| compound | space group | method | result |
|---|---|---|---|
| orthorhombic Ba2BiFeO5 | Cmc2_1, no. 36 | r²SCAN+U | electrons per atom (filled shells, Ba 5p) 5.9; band centre from the valence band top (filled shells, Ba 5p) -11.20 eV; electrons per atom (filled shells, Bi 6s) 1.7; band centre from the valence band top (filled shells, Bi 6s) -8.32 eV; electrons per atom (filled shells, Bi 6p) 1.5; band centre from the valence band top (filled shells, Bi 6p) -3.33 eV |
| monoclinic KAuZrSe3 | P2_1/m, no. 11 | r²SCAN+rVV10 | electrons per atom (filled shells, K 3p) 6.0; band centre from the valence band top (filled shells, K 3p) -14.13 eV; electrons per atom (filled shells, Au 5d) 9.6; band centre from the valence band top (filled shells, Au 5d) -4.35 eV; electrons per atom (filled shells, Zr 4d) 2.7; electrons per atom (filled shells, Se 4p) 4.7 |
| Eu2AuGe3 | Fmmm | r²SCAN | electrons per atom (filled shells, Ge 4s) 1.3; band centre from the Fermi level (filled shells, Ge 4s) -9.13 eV; electrons per atom (filled shells, Ge 4p) 2.9; band centre from the Fermi level (filled shells, Ge 4p) -3.19 eV |
| hexagonal Sc6FeSn2 | P-62m, no. 189 | r²SCAN | electrons per atom (filled shells, Sn 5p) 3.5; band centre from the Fermi level (filled shells, Sn 5p) -2.23 eV |
| trigonal TlUV2O8 | P-3m1, no. 164 | r²SCAN+U | electrons per atom (filled shells, Tl 6s) 1.9; band centre from the valence band top (filled shells, Tl 6s) -2.83 eV; electrons per atom (filled shells, Tl 6p) 0.3; band centre from the valence band top (filled shells, Tl 6p) -3.32 eV; electrons per atom (filled shells, U 6d) 1.5; band centre from the valence band top (filled shells, U 6d) -4.05 eV |
| monoclinic Ca3MgAg | P2_1/m, no. 11 | r²SCAN | electrons per atom (filled shells, Ag 4d) 9.9; band centre from the Fermi level (filled shells, Ag 4d) -5.09 eV |
| Zr4NbGa3 | I4/mcm | r²SCAN | electrons per atom (filled shells, Zr 4d) 3.0; band centre from the Fermi level (filled shells, Zr 4d) -1.51 eV; electrons per atom (filled shells, Nb 4d) 4.3; band centre from the Fermi level (filled shells, Nb 4d) -1.76 eV; electrons per atom (filled shells, Ga 4s) 1.1; band centre from the Fermi level (filled shells, Ga 4s) -6.58 eV |
| orthorhombic Ca2LaGa3 | Cmmm, no. 65 | r²SCAN | electrons per atom (filled shells, La 5d) 2.3; band centre from the Fermi level (filled shells, La 5d) -2.09 eV; electrons per atom (filled shells, La 4f) 0.2; band centre from the Fermi level (filled shells, La 4f) -1.07 eV; electrons per atom (filled shells, Ga 4s) 1.4; band centre from the Fermi level (filled shells, Ga 4s) -5.91 eV |
| C8H4F3N | P21/c | r²SCAN+rVV10 | electrons per atom (filled shells, C 2p) 2.6; band centre from the valence band top (filled shells, C 2p) -4.30 eV; electrons per atom (filled shells, H 1s) 0.7; band centre from the valence band top (filled shells, H 1s) -5.11 eV; electrons per atom (filled shells, N 2p) 3.5; band centre from the valence band top (filled shells, N 2p) -2.40 eV |
| ThZr2F12 | C2/m | r²SCAN | electrons per atom (filled shells, Th 6d) 1.1; band centre from the valence band top (filled shells, Th 6d) -2.93 eV; electrons per atom (filled shells, Th 5f) 0.5; band centre from the valence band top (filled shells, Th 5f) -2.04 eV; electrons per atom (filled shells, Zr 4d) 1.4; band centre from the valence band top (filled shells, Zr 4d) -3.03 eV |
| Ba3(PSe4)(PO4) | P-1 | r²SCAN | electrons per atom (filled shells, Ba 5p) 6.0; band centre from the valence band top (filled shells, Ba 5p) -12.09 eV; electrons per atom (filled shells, P 3p) 1.6; band centre from the valence band top (filled shells, P 3p) -5.03 eV; electrons per atom (filled shells, O 2p) 5.1; band centre from the valence band top (filled shells, O 2p) -3.64 eV |
| triclinic C4H8AsOPS2 | P-1, no. 2 | r²SCAN+rVV10 | electrons per atom (filled shells, C 2p) 3.1; band centre from the valence band top (filled shells, C 2p) -5.26 eV; electrons per atom (filled shells, H 1s) 0.6; band centre from the valence band top (filled shells, H 1s) -5.47 eV; electrons per atom (filled shells, As 4s) 1.8; band centre from the valence band top (filled shells, As 4s) -9.46 eV |
| monoclinic Ni2Rh6Pd | C2/m, no. 12 | r²SCAN | electrons per atom (filled shells, Ni 3d) 8.7; band centre from the Fermi level (filled shells, Ni 3d) -2.11 eV; electrons per atom (filled shells, Rh 4d) 8.2; band centre from the Fermi level (filled shells, Rh 4d) -2.99 eV; electrons per atom (filled shells, Pd 4d) 9.2; band centre from the Fermi level (filled shells, Pd 4d) -3.44 eV |
| YB2C | Pbam | r²SCAN | electrons per atom (filled shells, Y 4d) 1.9; band centre from the Fermi level (filled shells, Y 4d) -3.93 eV; electrons per atom (filled shells, B 2p) 2.4; band centre from the Fermi level (filled shells, B 2p) -5.05 eV; electrons per atom (filled shells, C 2p) 3.3; band centre from the Fermi level (filled shells, C 2p) -5.09 eV |
| cubic Sr4Fe3InO12 | Im-3m, no. 229 | r²SCAN+U | electrons per atom (filled shells, O 2p) 5.1; band centre from the Fermi level (filled shells, O 2p) -2.40 eV |
| tetragonal Sc2ZrInO | P4/mmm, no. 123 | r²SCAN | electrons per atom (filled shells, Sc 3d) 1.8; band centre from the Fermi level (filled shells, Sc 3d) -2.14 eV; electrons per atom (filled shells, Zr 4d) 3.1; band centre from the Fermi level (filled shells, Zr 4d) -1.91 eV; electrons per atom (filled shells, In 5s) 1.2; band centre from the Fermi level (filled shells, In 5s) -6.51 eV |
| hexagonal LaPdTl | P-62m, no. 189 | r²SCAN | electrons per atom (filled shells, La 5d) 2.1; band centre from the Fermi level (filled shells, La 5d) -2.18 eV; electrons per atom (filled shells, La 4f) 0.2; band centre from the Fermi level (filled shells, La 4f) -1.64 eV; electrons per atom (filled shells, Pd 4d) 9.3; band centre from the Fermi level (filled shells, Pd 4d) -3.10 eV |
| monoclinic Ba4RhAu | P2_1/c, no. 14 | r²SCAN | electrons per atom (filled shells, Ba 5p) 6.0; band centre from the Fermi level (filled shells, Ba 5p) -14.13 eV; electrons per atom (filled shells, Rh 4d) 9.1; band centre from the Fermi level (filled shells, Rh 4d) -1.68 eV; electrons per atom (filled shells, Au 5d) 9.8; band centre from the Fermi level (filled shells, Au 5d) -4.76 eV |
| monoclinic Na3BN2 | P2_1/c, no. 14 | r²SCAN | electrons per atom (filled shells, B 2p) 1.6; band centre from the valence band top (filled shells, B 2p) -2.86 eV; electrons per atom (filled shells, N 2p) 4.4; band centre from the valence band top (filled shells, N 2p) -1.96 eV |
| orthorhombic Cs5AsSe4Cl2 | Amm2, no. 38 | r²SCAN+rVV10 | electrons per atom (filled shells, Cs 5p) 6.0; band centre from the valence band top (filled shells, Cs 5p) -8.05 eV; electrons per atom (filled shells, As 4s) 1.5; band centre from the valence band top (filled shells, As 4s) -12.16 eV; electrons per atom (filled shells, As 4p) 2.8; electrons per atom (filled shells, Se 4p) 4.8 |
| rhombohedral YMgSc4Se8 | R3m, no. 160 | r²SCAN+rVV10 | electrons per atom (filled shells, Y 4d) 1.8; electrons per atom (filled shells, Sc 3d) 1.6; electrons per atom (filled shells, Se 4p) 4.9; band centre from the Fermi level (filled shells, Se 4p) -4.17 eV |
| orthorhombic TaW5Mo2 | Pbam, no. 55 | r²SCAN | electrons per atom (filled shells, Ta 5d) 3.9; band centre from the Fermi level (filled shells, Ta 5d) -2.66 eV; electrons per atom (filled shells, W 5d) 4.9; band centre from the Fermi level (filled shells, W 5d) -2.95 eV; electrons per atom (filled shells, Mo 4d) 5.2; band centre from the Fermi level (filled shells, Mo 4d) -2.83 eV |
| PbTiO3-type Bi2ZnVO6 | - | r²SCAN+U | electrons per atom (filled shells, Bi 6s) 1.8; band centre from the valence band top (filled shells, Bi 6s) -9.29 eV; electrons per atom (filled shells, Bi 6p) 1.4; band centre from the valence band top (filled shells, Bi 6p) -4.45 eV; electrons per atom (filled shells, Zn 3d) 9.9; band centre from the valence band top (filled shells, Zn 3d) -5.26 eV |
| triclinic Pd8GaSe2 | P-1, no. 2 | r²SCAN | electrons per atom (filled shells, Se 4p) 4.2; band centre from the Fermi level (filled shells, Se 4p) -5.54 eV |
| rhombohedral Y2Pt3Ge | R-3m, no. 166 | r²SCAN | electrons per atom (filled shells, Y 4d) 2.1; band centre from the Fermi level (filled shells, Y 4d) -3.04 eV; electrons per atom (filled shells, Pt 5d) 8.9; band centre from the Fermi level (filled shells, Pt 5d) -3.96 eV; electrons per atom (filled shells, Ge 4s) 1.4; band centre from the Fermi level (filled shells, Ge 4s) -9.53 eV |
| tetragonal La2Cu4GaGe3 | P-4m2, no. 115 | r²SCAN | electrons per atom (filled shells, Ga 4s) 1.3; band centre from the Fermi level (filled shells, Ga 4s) -6.29 eV; electrons per atom (filled shells, Ga 4p) 2.3; band centre from the Fermi level (filled shells, Ga 4p) -3.13 eV; electrons per atom (filled shells, Ge 4s) 1.4; band centre from the Fermi level (filled shells, Ge 4s) -8.71 eV |
| C2H6AlBr3Te | Pbcm | r²SCAN+rVV10 | electrons per atom (filled shells, Al 3p) 1.6; electrons per atom (filled shells, C 2p) 3.5; band centre from the valence band top (filled shells, C 2p) -4.23 eV; electrons per atom (filled shells, H 1s) 0.6; band centre from the valence band top (filled shells, H 1s) -4.83 eV; electrons per atom (filled shells, Te 5s) 1.7 |
| ZnTc2O8 | P-3m1 | r²SCAN+rVV10 | electrons per atom (filled shells, Zn 3d) 9.9; band centre from the valence band top (filled shells, Zn 3d) -3.55 eV; electrons per atom (filled shells, Tc 4d) 4.2; band centre from the valence band top (filled shells, Tc 4d) -4.36 eV; electrons per atom (filled shells, O 2p) 4.7; band centre from the valence band top (filled shells, O 2p) -2.01 eV |
| orthorhombic barium metaniobate | Pbam, no. 55 | r²SCAN | electrons per atom (filled shells, Ba 5p) 5.9; band centre from the valence band top (filled shells, Ba 5p) -10.35 eV; electrons per atom (filled shells, Nb 4d) 2.5; band centre from the valence band top (filled shells, Nb 4d) -3.69 eV; electrons per atom (filled shells, O 2p) 4.9; band centre from the valence band top (filled shells, O 2p) -2.29 eV |
| meisserite (Na5UO2(HSO4)(SO4)3·H2O) | - | r²SCAN | electrons per atom (filled shells, S 3p) 1.2; band centre from the valence band top (filled shells, S 3p) -6.12 eV; electrons per atom (filled shells, O 2p) 4.8; band centre from the valence band top (filled shells, O 2p) -2.94 eV |
| monoclinic C16H16N2O4S | P2_1, no. 4 | r²SCAN+rVV10 | electrons per atom (filled shells, C 2p) 2.9; band centre from the valence band top (filled shells, C 2p) -4.11 eV; electrons per atom (filled shells, H 1s) 0.7; band centre from the valence band top (filled shells, H 1s) -4.87 eV; electrons per atom (filled shells, O 2p) 4.6; band centre from the valence band top (filled shells, O 2p) -3.22 eV |
| orthorhombic Zn2TiON2 | Cmc2_1, no. 36 | r²SCAN | electrons per atom (filled shells, N 2p) 4.6; band centre from the valence band top (filled shells, N 2p) -2.50 eV |